Calculated properties

* monoclinic Sr3Ge2N2 (space group #11): r²SCAN+SOC (remark: The undoped crystal's own electrons and holes change the coefficient by 10 μV/K or more up to 10²¹ per cm³ at 300 K, up to 10²¹ at 600 K and up to 10²¹ at 900 K, and the second set's often at heavier doping and lower temperature too. Those values, of which some even have their sign reversed, hang on the overlap, and on giving electrons and holes the same relaxation time. r2SCAN can close a real gap. HSE06 gives these bands no gap) intrinsic Seebeck coefficient at room temperature with DOS scattering -7 uV/K, intrinsic Seebeck coefficient at 600 K with DOS scattering -14 uV/K, intrinsic Seebeck coefficient at 900 K with DOS scattering -21 uV/K
* triclinic BiAgP2S6 (space group #2): r²SCAN+SOC (remark: The undoped crystal's own electrons and holes change the coefficient by 10 μV/K or more up to 10¹⁸ per cm³ at 900 K, and the second set's often at heavier doping and lower temperature too. Those values hang on the gap, and on giving electrons and holes the same relaxation time. r2SCAN usually makes a gap too narrow. HSE06 gives these bands a gap of 1.56 eV) intrinsic Seebeck coefficient at 600 K with DOS scattering -827 uV/K, intrinsic Seebeck coefficient at 900 K with DOS scattering -536 uV/K
* klockmannite CuSe: r²SCAN+SOC (remark: The undoped crystal's own electrons and holes change the coefficient by 10 μV/K or more up to 10²¹ per cm³ at 300 K, up to 10²¹ at 600 K and up to 10²¹ at 900 K, and the second set's often at heavier doping and lower temperature too. Those values hang on the overlap, and on giving electrons and holes the same relaxation time. r2SCAN can close a real gap) intrinsic Seebeck coefficient at room temperature with DOS scattering 1 uV/K, intrinsic Seebeck coefficient at 600 K with DOS scattering 2 uV/K, intrinsic Seebeck coefficient at 900 K with DOS scattering 2 uV/K
* stannite SnCdCu2Se4: r²SCAN+SOC (remark: The undoped crystal's own electrons and holes change the coefficient by 10 μV/K or more up to 10¹⁹ per cm³ at 300 K, up to 10²⁰ at 600 K and up to 10²⁰ at 900 K, and the second set's often at heavier doping and lower temperature too. Those values, of which some even have their sign reversed, hang on the gap, and on giving electrons and holes the same relaxation time. r2SCAN can close a real gap) intrinsic Seebeck coefficient at room temperature with DOS scattering -43 uV/K, intrinsic Seebeck coefficient at 600 K with DOS scattering -34 uV/K, intrinsic Seebeck coefficient at 900 K with DOS scattering -26 uV/K
* orthorhombic CuAgS (space group #62): r²SCAN+SOC (remark: The undoped crystal's own electrons and holes change the coefficient by 10 μV/K or more up to 10¹⁸ per cm³ at 600 K and up to 10¹⁹ at 900 K, and the second set's often at heavier doping and lower temperature too. Those values, of which some even have their sign reversed, hang on the gap, and on giving electrons and holes the same relaxation time. r2SCAN usually makes a gap too narrow) intrinsic Seebeck coefficient at room temperature with DOS scattering 395 uV/K, intrinsic Seebeck coefficient at 600 K with DOS scattering 60 uV/K
* hexagonal Nb3PbS6 (space group #193): r²SCAN+SOC (remark: The undoped crystal's own electrons and holes change the coefficient by 10 μV/K or more up to 10²¹ per cm³ at 300 K, up to 10²¹ at 600 K and up to 10²¹ at 900 K, and the second set's often at heavier doping and lower temperature too. Those values hang on the overlap, and on giving electrons and holes the same relaxation time. r2SCAN can close a real gap. HSE06 gives these bands no gap) intrinsic Seebeck coefficient at room temperature with DOS scattering 2 uV/K, intrinsic Seebeck coefficient at 600 K with DOS scattering 2 uV/K
* tetragonal SnCdTl2Te4 (space group #121): r²SCAN+SOC (remark: The undoped crystal's own electrons and holes change the coefficient by 10 μV/K or more up to 10¹⁸ per cm³ at 600 K and up to 10¹⁹ at 900 K, and the second set's often at heavier doping and lower temperature too. Those values, of which some even have their sign reversed, hang on the gap, and on giving electrons and holes the same relaxation time. r2SCAN usually makes a gap too narrow. HSE06 gives these bands a gap of 0.68 eV) intrinsic Seebeck coefficient at room temperature with DOS scattering -288 uV/K, intrinsic Seebeck coefficient at 600 K with DOS scattering -54 uV/K, intrinsic Seebeck coefficient at 900 K with DOS scattering 6 uV/K
* orthorhombic AuSr2N (space group #63): r²SCAN+SOC (remark: The undoped crystal's own electrons and holes change the coefficient by 10 μV/K or more up to 10²⁰ per cm³ at 300 K, up to 10²⁰ at 600 K and up to 10²¹ at 900 K, and the second set's often at heavier doping and lower temperature too. Those values, of which some even have their sign reversed, hang on the gap, and on giving electrons and holes the same relaxation time. r2SCAN can close a real gap) intrinsic Seebeck coefficient at room temperature with DOS scattering -43 uV/K, intrinsic Seebeck coefficient at 600 K with DOS scattering -65 uV/K, intrinsic Seebeck coefficient at 900 K with DOS scattering -89 uV/K